{"compound": "Al2Cu6CoRh3", "space_group": "No. 8", "method": "DFT-HSE06", "remark": "another spin order may be lower", "total magnetic moment per formula unit [μB]": 2.94}
{"compound": "SrSb2Te4", "space_group": "Cmcm", "method": "DFT-r2SCAN", "total magnetic moment per formula unit [μB]": 0.00}